Simulation summary

| formula | case | functional | remark | result |
|---|---|---|---|---|
| In2O3 glass | Pd replacing In | hybrid DFT (HSE06) | this method failed its lab check; a learned potential made the glass; often metastable | standard deviation over sites of the transition level above valence band (-1/-2) 0.32 eV |
| InGaZnO4 glass | F interstitial | hybrid DFT (HSE06) | this method failed its lab check; a learned potential made the glass; the carrier often lies away from the defect | standard deviation over sites of the transition level above valence band (0/-1) 0.36 eV |
| amorphous La2O3 | Fe on La's site | hybrid DFT (HSE06) | this method failed its lab check; a learned potential made the glass | standard deviation over sites of the transition level above valence band (+1/0) 0.20 eV; standard deviation over sites of the transition level above valence band (0/-1) 0.16 eV; standard deviation over sites of the transition level above valence band (-1/-2) 0.18 eV |
| Nb2O5 glass | Bi replacing Nb | hybrid DFT (HSE06) | this method failed its lab check; a learned potential made the glass; often metastable | standard deviation over sites of the transition level above valence band (0/-1) 0.52 eV |
| La2Hf2O7 glass | Zr replacing Hf | hybrid DFT (HSE06) | this method failed its lab check; a learned potential made the glass | standard deviation over sites of the transition level above valence band (0/-1) 0.23 eV |
| amorphous Si3N4 | Ca on Si's site | hybrid DFT (HSE06) | this method failed its lab check in oxides; a learned potential made the glass; the carrier often lies away from the defect | standard deviation over sites of the transition level above valence band (0/-2) 0.68 eV |
| AlN glass | Al interstitial | hybrid DFT (HSE06) | this method failed its lab check in oxides; a learned potential made the glass | standard deviation over sites of the transition level above valence band (+3/+2) 0.67 eV; standard deviation over sites of the transition level above valence band (+2/+1) 0.77 eV |